r2SCAN meta-GGA predicts that Mg<sub>4</sub>Pd<sub>2</sub>PtAu [R-3m] has a dip position in the reflection spectrum of 500 nm and a dip reflectance of 55 %.
r2SCAN meta-GGA gives HfZrPt4Ni2 [I4/mmm] a ρ of 16.02 g/cm^3, a mean nearest-neighbor separation of 2.770 angstrom, a lattice parameter along the a axis of 5.578 angstrom, a lattice constant c of 7.778 angstrom, a mean separation ⟨d⟩ between hafnium and its 12 closest neighbors of 2.776 angstrom and a mean separation ⟨d⟩ between zirconium and its 12 closest neighbors of 2.776 angstrom.
r2SCAN meta-GGA predicts that Hf2ZrIrAg2Al3 [Amm2] has a V<sub>zz</sub>(Hf) of -9.78 ×10²¹ V/m², a magnitude of C<sub>Q</sub>(Hf) of 797 MHz, a highest pure quadrupole resonance frequency of hafnium of 169 MHz, a V<sub>zz</sub>(Zr) of -4.11 ×10²¹ V/m² and a quadrupole asymmetry parameter for zirconium of 0.00.
r2SCAN meta-GGA gives La<sub>2</sub>Ge<sub>3</sub>Si [Fmmm] a ρλ along the worst axis of 29.8 ×10⁻¹⁶ Ω m².
HSE06 hybrid DFT gives AgCrO<sub>4</sub> [P-1] a calculated bandgap of 1.89 eV.
HSE06 hybrid DFT predicts that Ag(BF<sub>4</sub>)Cl [P4/nmm] has a calculated bandgap of 1.42 eV.
r2SCAN meta-GGA gives the hydrogen–hydrogen complex (H<sub>i</sub>–H<sub>i</sub>) in h-boron nitride a (0/2−) CTL above the VBM of 4.34 eV.
HSE06 with spin–orbit coupling gives GaAs0.5Sb0.5/CdS on InP(110) a valence-band edge of GaAs<sub>0.5</sub>Sb<sub>0.5</sub> above that of CdS of 1.798 eV, a calculated bandgap of GaAs<sub>0.5</sub>Sb<sub>0.5</sub> of 0.726 eV and a calculated bandgap of CdS of 2.087 eV.
r2SCAN meta-GGA predicts that Sr<sub>2</sub>Ag<sub>3</sub>Au<sub>2</sub> [C2/m] has a formation energy from the elements of -0.46 eV/atom.
r2SCAN meta-GGA predicts that NbWMo<sub>3</sub> [C2/m] has a C<sub>44</sub> of 95.9 GPa, a C<sub>55</sub> of 107 GPa, a C<sub>66</sub> of 98.4 GPa, a C<sub>15</sub> of 18.8 GPa, a C<sub>25</sub> of -2.0 GPa and a C<sub>35</sub> of -20.6 GPa.
r2SCAN meta-GGA predicts that Hf<sub>6</sub>CoGa<sub>2</sub>(11-20) [P-62m] (terminated by 2 Hf, with CoGa<sub>2</sub> beneath and, on the other side, Hf-terminated, with 2 Hf beneath) has an average surface energy of the two slab faces of 1.89 J/m^2 and a directionally averaged mean tensile surface stress f of 1.2 N/m.
r2SCAN meta-GGA gives La(CN<sub>2</sub>)F [Cmcm] a Bader volume averaged over La sites of 18.0 Å^3, a Bader volume averaged over C sites of 5.5 Å^3, a Bader volume averaged over N sites of 14.6 Å^3 and a Bader volume averaged over F sites of 13.6 Å^3.